Computed values

r2SCAN predicts that Hf2TiN2 [C2/m] has a Hf 5d contribution to N(E_F) in states per eV per Hf atom of 0.44, a Ti 3d contribution to N(E_F) in states per eV per Ti atom of 0.74 and a N 2p contribution to N(E_F) in states per eV per N atom of 0.072. r2SCAN gives La2Al3Si4 [Cmce] an unscreened Drude plasma energy of 3.20 eV, a lowest principal unscreened plasma frequency of 1.97 eV, a position of the lowest plasmon resonance of 14.67 eV, a localised surface plasmon Q factor (−ε_1/ε_2) for 633 nm light of 0.02, a solar-weighted absorptance of an optically thick sample of 37 % and a luminous transmittance of a 10 nm thick film of 14 %. PBEsol gives SrNiSeO6 [P312] (at 6 GPa) (remark: doubtful) a low-frequency dielectric constant of 10.6. r2SCAN+rVV10 gives CsAcHgTe3 [Cmcm] an Ac 5f-band center vs. VBM (occupied states) of -2.22 eV, a per-atom electron population of the occupied Te(5s) states of 1.8, a Te 5s-band center vs. VBM (occupied states) of -10.15 eV, a per-atom electron population of the occupied Te(5p) states of 4.7 and a Te 5p-band center vs. VBM (occupied states) of -1.37 eV. PBE0-1/3 predicts that the point defect Ca_Mg (site 1 of 2) in Mg2MoInO6 [R3] (1 in 8) has a total magnetization of the cell of 4 μ_B and a largest single-site spin moment (m_max) of 0.636 μ_B. PBEsol predicts that Pb2CdSnSe4 [R3m] has a unit-cell parameter a of 4.215 Å, a unit cell dimension c of 41.01 Å, a volumetric mass density of 7.591 g/cm^3 and an average nearest-neighbor distance of 2.945 Å. r2SCAN+U predicts that KGaUBr6 [P-31c] has a ΔE_hull of 102 meV per atom and a volumetric mass density of 3.93 g/cm^3. DD-RSH-CAM gives F vacancy in CsBF4 [Pnma] (site 4c at 0.4 0.25 0.84) a (+1/0) CTL above the VBM of 10.99 eV, a (+1/0) CTL below the CBM of 3.93 eV, a (0/-1) CTL above the VBM of 12.73 eV and a (0/-1) CTL below the CBM of 2.19 eV. r2SCAN predicts that Zn3GaAlSe6 [R3] has a vib. free energy (50 K) of 30 meV per atom, a vib. free energy (100 K) of 26 meV per atom, a vib. free energy (200 K) of 5 meV per atom, a vib. free energy (298 K) of -26 meV per atom, a vib. free energy (600 K) of -165 meV per atom and a vib. free energy (1000 K) of -408 meV per atom. r2SCAN+rVV10 gives K2SnTeSe2 [P-1] an electric field gradient (EFG) V_zz at tin nuclei of 11.9 ×10²¹ V/m², a η of the EFG at Sn of 0.85, an electric field gradient (EFG) V_zz at tellurium nuclei of -48.7 ×10²¹ V/m² and a η of the EFG at Te of 0.50. r2SCAN gives Ti4Ni3 [R-3] a Bader partial charge averaged over Ti sites of 1.05 e and a Bader partial charge averaged over Ni sites of -1.40 e. HSE06 predicts that the point defect Th_K in K2ThSeS2 [C2/m] (site 2d at 0 0.5 0.5) has a (0/-1) CTL above the VBM of 3.56 eV and a (0/-1) CTL below the CBM of 0.10 eV. r2SCAN with HSE06 band edges predicts that Ir3Ti on amorphous SiO2 (remark: a learned potential made the glass; doubtful) has a Φ_Bp of 4.788 eV. r2SCAN gives GaCr3N2 [Cmcm] a formation energy of -0.59 eV per atom. r2SCAN predicts that Sr5Pd2Ag [I4/mcm] has an unscreened plasma frequency of 2.43 eV, an rms Fermi velocity ⟨v_F²⟩^(1/2) of 3.23 ×10⁵ m/s, a product of electrical resistivity ρ and carrier mean free path λ of 29.1 ×10⁻¹⁶ Ω m², a min. plasma freq. of 2.25 eV, a largest principal plasma frequency of 2.74 eV and a resistivity–mean free path product along the best axis of 22.8 ×10⁻¹⁶ Ω m². r2SCAN gives SrAgZn2In [Imm2] a shortest Ag–Zn distance of 2.61 Å, a smallest zinc–zinc separation d_min of 2.67 Å, a shortest Zn–In distance of 2.70 Å and a shortest Sr–Ag distance of 3.38 Å. r2SCAN+rVV10 predicts that Na4MoO4Te [P-42m] has a formation energy of -1.81 eV per atom. LDA predicts that Pt2In [P63/mmc] (+2% biaxial strain in the (0001) plane, other dimensions held) has a density of electronic states g(E) within roughly 0.2 eV on either side of the Fermi level of 0.369 states/eV per atom. r2SCAN predicts that Co2ZnSi [P4/mmm] has an incompressibility of 200 GPa. PBEsol predicts that Ni5Ag3 [Cmmm] has an average volume per atom of 12.7 Å^3/atom. r2SCAN gives La2Ni2In [Cmmm] a smallest nickel–nickel separation d_min of 2.49 Å, a shortest La–Ni distance of 2.95 Å and a shortest Ni–In distance of 2.96 Å. HSE06 + SOC gives free holes in Ag3TaTe4 [P-43m] a maximum PF/τ at 300 K of 6.6 ×10¹⁰ W/(m K² s), a maximum PF/τ at 600 K of 21 ×10¹⁰ W/(m K² s) and a maximum PF/τ at 900 K of 35 ×10¹⁰ W/(m K² s). r2SCAN gives PaTaO5 [C2/c] a shortest Ta–O distance of 1.97 Å and a shortest Pa–O distance of 2.03 Å. r2SCAN gives Hg2SnSiP4 [I-4] a ΔE_hull of 16 meV per atom, a crystal binding energy relative to isolated atoms of 2.86 eV per atom, a volumetric mass density of 6.00 g/cm^3 and a formation energy with SOC of -0.082 eV per atom.